| Crystal | Theory | Result |
|---|---|---|
| Mo0.25W0.75S2 on HfS2 | HSE06 with r2SCAN's spin-orbit shift | computed band gap of HfS<sub>2</sub> 2.01 eV; computed band gap of Mo<sub>0.25</sub>W<sub>0.75</sub>S<sub>2</sub> 2.05 eV |
| MoSSe on PdSe2 | HSE06 with r2SCAN's spin-orbit shift | computed band gap of PdSe<sub>2</sub> 2.25 eV; computed band gap of MoSSe 1.94 eV |
| 1L-ScOBr/1L-arsenene | HSE06 with r2SCAN's spin-orbit shift | computed band gap of arsenene 2.12 eV; computed band gap of ScOBr 4.83 eV |
| 1L-InOBr/1L-ZrSeS | HSE06 with r2SCAN's spin-orbit shift | computed band gap of ZrSeS 1.38 eV; computed band gap of InOBr 3.65 eV |
| 1L-PtSeTe/1L-PdSe<sub>2</sub> | HSE06 with r2SCAN's spin-orbit shift | computed band gap of PdSe<sub>2</sub> 2.252 eV; computed band gap of PtSeTe 1.131 eV |
| 1L-PtSTe/1L-W<sub>0.75</sub>Mo<sub>0.25</sub>Se<sub>2</sub> | HSE06 with r2SCAN's spin-orbit shift | computed band gap of W0.75Mo0.25Se2 1.74 eV; computed band gap of PtSTe 1.23 eV |
| AlOCl on HfSSe | HSE06 with r2SCAN's spin-orbit shift | computed band gap of HfSSe 1.41 eV; computed band gap of AlOCl 7.51 eV |
| Mo0.75W0.25Se2 on BiClTe | HSE06 with r2SCAN's spin-orbit shift | computed band gap of BiClTe 1.54 eV; computed band gap of Mo<sub>0.75</sub>W<sub>0.25</sub>Se<sub>2</sub> 1.78 eV |